First-principles data

## Sr2CuAuP2 (space group #187)
DFT (r2SCAN) results
Im ε_inter at ħω = 0.5 eV: 8.0
Im ε_inter at ħω = 0.75 eV: 3.0
Im ε_inter at ħω = 1 eV: 2.9
Im ε_inter at ħω = 1.25 eV: 2.7
Im ε_inter at ħω = 1.5 eV: 2.5
Im ε_inter at ħω = 2 eV: 9.2

## Ti3NbCu2 (space group #123), ε_biax = -1.2% in the (100) plane
vdW-DF-C09 results
density of states N(E) averaged over approximately E_F ± 0.2 eV: 1.416 states/eV per atom